Simulation summary

Task: estimate the HSE12s result for HfAuAg (I4mm).
Answer: computed band gap 0.0 eV

Q: What does r2SCAN+rVV10 give for ThS2Br2 (P-1)?
A: The E_exf is 11.9 meV/Å^2, the E_exf is 56 meV/atom and the monolayer ionization energy is 6.44 eV.

Task: estimate the r2SCAN + spin-orbit coupling result for D023 hafnium trialuminide (I4/mmm) (remark: The undoped crystal's own electrons and holes change the coefficient by 10 μV/K or more up to 10²¹ per cm³ at 300 K, up to 10²¹ at 600 K and up to 10²¹ at 900 K, and the second set's often at heavier doping and lower temperature too. Those values, of which some even have their sign reversed, hang on the overlap, and on giving electrons and holes the same relaxation time).
Answer: intrinsic Seebeck coefficient at 300 K 1 μV K⁻¹

Task: estimate the r2SCAN with HSE06 band edges result for Te_Sb in Ti2FePtSb2 (I-42d) (growth conditions most conducive to defect formation) (remark: further charges may be stable).
Answer: defect formation energy of the +1 charge state for E_F at the valence band edge -0.13 eV and defect formation energy of the 0 charge state for E_F at the valence band edge 1.46 eV

Q: What does r2SCAN meta-GGA give for CrMnRu2 (Amm2)?
A: The bulk modulus B is 182 GPa.

Task: estimate the r2SCAN meta-GGA result for ilmenite-type zinc metastannate (for T = 600 K).
Answer: frequency ω at which the normalized cumulative κ_L of 100 nm grains reaches 50% 75 cm-1 and frequency ω at which the normalized cumulative κ_L of 100 nm grains reaches 90% 239 cm-1

Task: estimate the HSE06 hybrid DFT result for Zr4ON3F5 (P21/c).
Answer: computed smallest direct band-gap energy E_g,dir 3.76 eV and computed electronic band gap E_g with SOC included 3.62 eV

Q: What does r2SCAN+rVV10 give for Tl2CuNpCl8 (P2/m)?
A: The m_e* is 1.90 mₑ.

Task: estimate the r2SCAN meta-GGA result for ZrMnZn4 (F-43m).
Answer: lowest optical phonon frequency at Γ (imaginary shown as negative) 96.14 cm-1

Q: What does r2SCAN meta-GGA give for CuNi4InSe8 (F-43m)?
A: The G is 26.8 GPa, the Young's modulus E is 72.5 GPa, the Poisson's coefficient ν is 0.35, the ρ is 6.23 g/cc, the hydrostatic bulk modulus is 80.6 GPa and the universal anisotropy factor A_U is 0.99.

Q: What does r2SCAN meta-GGA give for Ag3Zn7Ga2 (P2/m)?
A: The bulk resistivity times mean free path along the axis where the product is largest is 14.8 ×10⁻¹⁶ Ω m².

Q: What does r2SCAN + spin-orbit coupling give for ZrI4 (zirconium tetraiodide) (C2/c)?
A: The VB spin splitting is 0.00 meV, the valence-band spin-splitting coefficient α is 0.00 eV Å, the CB spin splitting is 0.00 meV and the linear spin-splitting coefficient of the conduction band is 0.00 eV Å.

Q: What does r2SCANh give for Li2Nb4O11 (C2/c)?
A: The total magnetic moment per atom is 0.0 Bohr magnetons per atom.

Task: estimate the r2SCAN+rVV10 result for BaBSe3 (C2/m).
Answer: bulk modulus B 24 GPa

Q: What does r2SCAN meta-GGA give for Mo9Ge (P-4m2)?
A: The ρ is 10.00 g/cc, the formation energy with respect to competing phases is 79 meV/atom, the atomisation energy per atom is 5.44 eV atom⁻¹ and the DOS(E_F) is 0.56 per eV per atom.

Q: What does r2SCAN meta-GGA give for YRhAl11 (C2/m)?
A: The unscreened Drude plasma energy is 5.53 eV, the minimum unscreened plasma energy over polarizations is 4.37 eV, the energy of the lowest plasmon mode is 15.98 eV, the −Re(ε)/Im(ε) at a wavelength of 633 nm is 0.71, the α_s (opaque sample) is 24 % and the luminous transmittance of a 10 nm thick film is 14 %.

Q: What does Meep, on r2SCAN give for MnIr3Al2 (P-3m1)?
A: The dense L/S contrast of the mask is 97.7 % and the two-pitch best-focus delta of the mask is 5.6 nm.

Task: estimate the r2SCAN+rVV10 result for amorphous GeTeSe (atomic ratio Ge:Te:Se = 30:38:32) (remark: a learned potential made the glass).
Answer: average Born dynamical charge of germanium 2.27 e, average Born dynamical charge of selenium -1.54 e and average Born dynamical charge of tellurium -0.48 e

Q: What does r2SCAN+rVV10 give for CsAuTe (Pmma)?
A: The average on-site force constant of Cs is 24 N/m, the average on-site force constant of Au is 95 N/m and the average on-site force constant of Te is 99 N/m.

Q: What does r2SCAN meta-GGA give for ZnInCrSe4 (Imma) (at 300 K)?
A: The single-grain lattice thermal conductivity κ_l (a axis, 100 nm grain) is 2.6 W/m-K, the single-grain lattice thermal conductivity κ_l (b axis, 100 nm grain) is 2.3 W/m-K and the single-grain lattice thermal conductivity κ_l (c axis, 100 nm grain) is 2.2 W/m-K.

Task: estimate the r2SCAN + spin-orbit coupling result for electrons in Sr2ZnTeO6 (C2/m).
Answer: 300 K Seebeck coefficient when doped to 1e+18 carriers per cubic centimeter -363 μV K⁻¹, 300 K Seebeck coefficient when doped to 1e+19 carriers per cubic centimeter -176 μV K⁻¹ and 300 K Seebeck coefficient when doped to 1e+20 carriers per cubic centimeter -51 μV K⁻¹

Task: estimate the r2SCAN+rVV10 result for Cs2Mg2BiP (P4mm).
Answer: energy above the hull (EAH) 43 meV/atom, atomisation energy per atom 2.57 eV atom⁻¹, ρ 4.70 g/cc and heat of formation with spin-orbit effects included -0.676 eV atom⁻¹

Q: What does r2SCAN+U give for CuCrW2O8 (C2/c)?
A: The ⟨V_Bader⟩(Cu) is 10.0 Å3, the ⟨V_Bader⟩(Cr) is 7.7 Å3, the ⟨V_Bader⟩(W) is 8.9 Å3 and the ⟨V_Bader⟩(O) is 11.7 Å3.

Task: estimate the r2SCAN meta-GGA result for AgMnSnS4 (Imma).
Answer: mean net atomic charge of Ag from Bader analysis 0.47 e, mean net atomic charge of Mn from Bader analysis 1.35 e, mean net atomic charge of Sn from Bader analysis 1.70 e and mean net atomic charge of S from Bader analysis -0.88 e

Task: estimate the HSE06 hybrid DFT result for In on Zn's site in wurtzite ZnO (P63mc).
Answer: spin magnetic moment in the +1 charge state 0 Bohr magnetons

Q: What does r2SCAN+U give for Ba3UZr2O9 (P-3m1)?
A: The energy above the hull (EAH) is 20 meV/atom and the ρ is 6.84 g/cc.

Task: estimate the MACE-MPA-0 (machine-learned potential) result for MgZr3N4 (I4/mmm).
Answer: average volume per atom 12 Å³ per atom

Q: What does r2SCAN meta-GGA give for Mn2Ni9Zn (P4/mmm)?
A: The absorptive part of the interband relative permittivity at 0.5 eV is 56, the absorptive part of the interband relative permittivity at 0.75 eV is 48, the absorptive part of the interband relative permittivity at 1 eV is 38, the absorptive part of the interband relative permittivity at 1.25 eV is 33, the absorptive part of the interband relative permittivity at 1.5 eV is 23 and the absorptive part of the interband relative permittivity at 2 eV is 27.

Task: estimate the PET-OMAD-S (machine-learned potential) result for Si3CGe2 (I-4m2).
Answer: lowest optical phonon frequency at Γ (imaginary shown as negative) 92.43 cm-1

Q: What does r2SCAN+rVV10 give for the (110) face of KNaMg2H2F4 (P4/mmm)?
A: The surface energy σ is 0.6 J m-2.

Task: estimate the r2SCAN+rVV10 result for amorphous Si–Mg–O–N (29.6 at.% Si, 7 at.% Mg, 57.7 at.% O and 5.7 at.% N) (remark: a learned potential made the glass).
Answer: optical relative permittivity ε_opt 2.50 and ε(0) 5.74

Task: estimate the r2SCAN+rVV10 result for Li2SnGeSe4 (Cm).
Answer: number of electrons in occupied 5s states per Sn atom 1.9, occupied Sn 5s band center relative to the valence band maximum -5.40 eV, number of electrons in occupied 5p states per Sn atom 1.7, number of electrons in occupied 4s states per Ge atom 1.3, occupied Ge 4s band center relative to the valence band maximum -9.63 eV and number of electrons in occupied 4p states per Ge atom 2.3